Calculated properties

LaIr₅ intermetallic [P6/mmm] / r2SCAN meta-GGA / colour CIELAB (L*) 85 / colour CIELAB (a*) -1 / colour CIELAB (b*) 5 / colour CIELAB (C*) 5
HfZrIrPd intermetallic [F4̄3m] / r2SCAN meta-GGA / colour CIELAB (L*) 74 / colour CIELAB (a*) 9 / colour CIELAB (b*) 26 / colour CIELAB (C*) 27